First-principles data

Crystal & Symmetry & Functional & Result & expt. \\
\hline
calcium zinc phosphide (Ca$_{3}$ZnP) & Pnma, No. 62 & r2SCAN+rVV10 & magnetic moment 0.0 μB per atom & - \\
benitoite-type barium zirconium trisilicate & - & r²SCAN & density 3.78 g/cm³; energy above competing phases -10 meV/atom; cohesive energy 6.67 eV/atom & density 3.85 g/cm³ (bazirite, synthetic) \\